DFT results

With r²SCAN, we obtain for Li2VCrO4 in C2/c (remark: another spin order may be lower) a total spin moment of 5.00 μB/formula unit.
With GGA-PBEsol, we obtain for Cr5V4 in I4/mmm, no. 139 a magnetic moment per formula unit of 0.00 μB.
Calculations on V2Zr3Si3 in Cmcm, no. 63 with GGA-PBE yield a magnetic moment of 0.00 μB per formula unit.
With r²SCAN, we obtain for Ca2BiF in P21/c a total magnetic moment of 0.00 μB/formula unit.
With WC, we obtain for Pt4NiCoRu2 in R-3m, no. 166 (remark: another spin order may be lower) a net moment per formula unit of 3.28 μB.
With r²SCAN, we obtain for AlGaMgTe4 in I-4, no. 82 a net magnetic moment of 0.00 μB per formula unit.
With r²SCAN, we obtain for barium nickel niobate in P-3m1, no. 164 a net moment per formula unit of 0.00 μB.
Calculations on NiAs-type CrSb in P63/mmc with r²SCAN (remark: other calculations of this phase find no net moment) yield a total magnetic moment of 2.99 μB per formula unit.
Calculations on IrMoTi6 in Pm-3, no. 200 with r²SCAN yield a net moment of 0.00 μB/formula unit.
Calculations on KNpO4 in I4mm with r²SCAN yield a total magnetic moment of 0.00 μB per formula unit.
Calculations on CdEuLaLi in F-43m, no. 216 with r²SCAN yield a magnetic moment per formula unit of 0.00 μB.
With DFT-LDA, we obtain for BiPt6Cr in P4/mmm, no. 123 (remark: another spin order may be lower) a net moment per formula unit of 3.34 μB.